We ran r2SCAN on Na5TaO5 [C2/c] and found that its electrons per atom (filled shells, Ta 5d) is 2.5, its band centre from the valence band top (filled shells, Ta 5d) is -3.03 eV, its electrons per atom (filled shells, O 2p) is 5.1 and its band centre from the valence band top (filled shells, O 2p) is -1.65 eV.

When Bi3 La1 Pd12 [P4/mmm, No. 123] is calculated with r2SCAN, the electrons per atom (filled shells, La 5d) is 2.2, the band centre from the Fermi level (filled shells, La 5d) is -3.15 eV, the electrons per atom (filled shells, La 4f) is 0.3, the band centre from the Fermi level (filled shells, La 4f) is -2.56 eV, the electrons per atom (filled shells, Pd 4d) is 9.3 and the band centre from the Fermi level (filled shells, Pd 4d) is -2.86 eV.

When Ba1 Ni1 Si1 [P213, No. 198] is calculated with r2SCAN, the electrons per atom (filled shells, Ba 5p) is 6.0, the band centre from the Fermi level (filled shells, Ba 5p) is -13.45 eV, the electrons per atom (filled shells, Ni 3d) is 9.0, the band centre from the Fermi level (filled shells, Ni 3d) is -1.80 eV, the electrons per atom (filled shells, Si 3p) is 3.5 and the band centre from the Fermi level (filled shells, Si 3p) is -2.28 eV.

We ran r²SCAN+U on Hg2Co2O2(SO4)2·H2O [Pbcm] and found that its electrons per atom (filled shells, Hg 5d) is 9.7, its band centre from the valence band top (filled shells, Hg 5d) is -5.37 eV, its electrons per atom (filled shells, Co 3d) is 7.2, its band centre from the valence band top (filled shells, Co 3d) is -2.27 eV, its electrons per atom (filled shells, H 1s) is 0.4 and its band centre from the valence band top (filled shells, H 1s) is -7.96 eV.

When Cr1 Te4 Ti1 V1 [Cm, No. 8] is calculated with r2SCAN, the electrons per atom (filled shells, Cr 3d) is 4.9, the band centre from the Fermi level (filled shells, Cr 3d) is -2.34 eV, the electrons per atom (filled shells, Ti 3d) is 2.8, the band centre from the Fermi level (filled shells, Ti 3d) is -1.99 eV, the electrons per atom (filled shells, V 3d) is 3.9 and the band centre from the Fermi level (filled shells, V 3d) is -1.64 eV.

When Cl3 Gd5 O10 Se2 [C2/m, No. 12] is calculated with r2SCAN, the electrons per atom (filled shells, Cl 3p) is 5.5, the band centre from the valence band top (filled shells, Cl 3p) is -1.45 eV, the electrons per atom (filled shells, O 2p) is 4.8 and the band centre from the valence band top (filled shells, O 2p) is -2.49 eV.

We ran r2SCAN on Ca5 O6 Yb1 [C2/m, No. 12] and found that its electrons per atom (filled shells, Yb 5d) is 1.0, its band centre from the Fermi level (filled shells, Yb 5d) is -5.64 eV, its electrons per atom (filled shells, Yb 4f) is 13.8, its band centre from the Fermi level (filled shells, Yb 4f) is -0.08 eV, its electrons per atom (filled shells, O 2p) is 5.3 and its band centre from the Fermi level (filled shells, O 2p) is -5.28 eV.

When Ba1 Cl1 O2 Sb1 [Cmcm, No. 63] is calculated with r2SCAN, the electrons per atom (filled shells, O 2p) is 5.1, the band centre from the valence band top (filled shells, O 2p) is -3.00 eV, the electrons per atom (filled shells, Cl 3p) is 5.8 and the band centre from the valence band top (filled shells, Cl 3p) is -2.67 eV.